Calculated properties

Rh4PtGa5 [P4/mmm]; DFT (r2SCAN); elastic constant (C11): 298 GPa; elastic constant (C12): 127 GPa; elastic constant (C13): 193 GPa; elastic constant (C33): 220 GPa; elastic constant (C44): 50.3 GPa; elastic constant (C66): 64.0 GPa
ZrVCu2Ge4 [P4mm]; DFT (r2SCAN); elastic constant (C11): 232 GPa; elastic constant (C12): 89.3 GPa; elastic constant (C13): 89.4 GPa; elastic constant (C33): 199 GPa; elastic constant (C44): 92.4 GPa; elastic constant (C66): 107 GPa
RuRh4Al5 [P4/mmm]; DFT (r2SCAN); elastic constant (C11): 375 GPa; elastic constant (C12): 140 GPa; elastic constant (C13): 132 GPa; elastic constant (C33): 389 GPa; elastic constant (C44): 122 GPa; elastic constant (C66): 128 GPa
C$_{16}$H$_{14}$CaO$_{8}$ [C2/c]; r2SCAN+rVV10; elastic constant (C44): 3.8 GPa; elastic constant (C55): 8.3 GPa; elastic constant (C66): 9.1 GPa; elastic constant (C15): -10.2 GPa; elastic constant (C25): 0.6 GPa; elastic constant (C35): -6.4 GPa
ordered SrZr$_{0.75}$Ti$_{0.25}$O$_{3}$ [P$\bar{1}$]; DFT (r2SCAN); elastic constant (C45): 0.1 GPa; elastic constant (C46): 1.0 GPa; elastic constant (C56): 1.6 GPa
Ca2InAlS5 [Cmc21]; DFT (r2SCAN); elastic constant (C44): 26.7 GPa; elastic constant (C55): 33.7 GPa; elastic constant (C66): 31.1 GPa
Hf$_{2}$Cr$_{3}$Co [C2/m]; DFT (r2SCAN); elastic constant (C11): 220 GPa; elastic constant (C12): 72.0 GPa; elastic constant (C13): 97.2 GPa; elastic constant (C22): 150 GPa; elastic constant (C23): 57.1 GPa; elastic constant (C33): 279 GPa
CoFeAlO$_{4}$ [P4$_{1}$]; r2SCAN+U; elastic constant (C16): 0.1 GPa
PtSi$_{4}$P$_{4}$ [P1]; DFT (r2SCAN); elastic constant (C24): 31.6 GPa; elastic constant (C25): -12.2 GPa; elastic constant (C26): -16.7 GPa; elastic constant (C34): -4.2 GPa; elastic constant (C35): 30.4 GPa; elastic constant (C36): 8.4 GPa
CePt$_{3}$ [Pm$\bar{3}$m]; DFT (r2SCAN); elastic constant (C11): 276 GPa; elastic constant (C12): 143 GPa; elastic constant (C44): 71.2 GPa
(AsCl$_{4}$)(AsF$_{6}$) [P4/n]; r2SCAN+rVV10; elastic constant (C11): 31.3 GPa; elastic constant (C12): 5.0 GPa; elastic constant (C13): 11.6 GPa; elastic constant (C33): 28.2 GPa; elastic constant (C44): 8.5 GPa; elastic constant (C66): 4.6 GPa
ZnAlVO4 [Imma]; r2SCAN+U; elastic constant (C11): 329 GPa; elastic constant (C12): 101 GPa; elastic constant (C13): 158 GPa; elastic constant (C22): 338 GPa; elastic constant (C23): 152 GPa; elastic constant (C33): 288 GPa